We ran r2SCAN meta-GGA on Cu$_{3}$Be$_{2}$F$_{13}$ (R$\bar{3}$, rhombohedral) (remark: the magnetic order is undecided) and found that its maximum local magnetic moment is 1.20 μB and its net magnetization is 0.11 T. We ran HSE06 hybrid DFT on RuAsS (Fdd2) and found that its calculated lowest direct bandgap is 1.59 eV. When NbBS (P$\bar{3}$m1, trigonal) is calculated with r²SCAN+rVV10, the density is 5.33 g/cm³, the cohesion energy is 6.44 eV atom⁻¹ and the density of states at the Fermi energy is 0.20 per eV per atom. We ran DFT (PBE) on LaRhIn2 (Cmcm) and found that its magnetic moment is 0.00 μB per atom.